## filled skutterudite P12Ru4Th, p-type carriers
HSE06 + SOC results
Seebeck coefficient at 900 K (doping 1e+18 per cm³): 99 μV/K
Seebeck coefficient at 900 K (doping 1e+19 per cm³): 140 μV/K
Seebeck coefficient at 900 K (doping 1e+20 per cm³): 100 μV/K

## AsGa4Sb3 in No. 215, p-type carriers
HSE06 + SOC results
Seebeck coefficient at 900 K (doping 1e+18 per cm³): -11 μV/K
Seebeck coefficient at 900 K (doping 1e+19 per cm³): 228 μV/K
Seebeck coefficient at 900 K (doping 1e+20 per cm³): 180 μV/K

## B1 AlN, p-type carriers
r2SCAN + SOC results
Seebeck coefficient at 900 K (doping 1e+18 per cm³): 782 μV/K
Seebeck coefficient at 900 K (doping 1e+19 per cm³): 584 μV/K
Seebeck coefficient at 900 K (doping 1e+20 per cm³): 386 μV/K
Seebeck coefficient at 900 K (doping 1e+21 per cm³): 197 μV/K

## Ba4O12TiZr3 in No. 123, p-type carriers
HSE06 + SOC results
Seebeck coefficient at 900 K (doping 1e+18 per cm³): 847 μV/K
Seebeck coefficient at 900 K (doping 1e+19 per cm³): 649 μV/K
Seebeck coefficient at 900 K (doping 1e+20 per cm³): 450 μV/K
Seebeck coefficient at 900 K (doping 1e+21 per cm³): 253 μV/K